Calculated properties

- α-SrAl<sub>2</sub>O<sub>4</sub>, (001) surface, outermost layer AlO, subsurface Al, from the bulk band edges: r²SCAN surface electron affinity 2.26 eV
- Sr4Nb2O9 in P63/m, (10-10) surface, ending in 2 Sr (out of Sr2Nb2) over 2 O, O, O, 2 Nb (out of Sr2Nb2) and 2 O, from the bulk band edges: r²SCAN surface electron affinity -0.14 eV
- H-type La<sub>2</sub>Si<sub>2</sub>O<sub>7</sub>, (001) surface, outermost layer O, subsurface LaO<sub>3</sub>, from the bulk band edges: r²SCAN surface electron affinity 1.26 eV
- BeZnSi<sub>2</sub>As<sub>4</sub> in I-4, (001) surface, outermost layer a half-occupied layer of As, subsurface BeSi, from the bulk band edges: HSE surface electron affinity 4.08 eV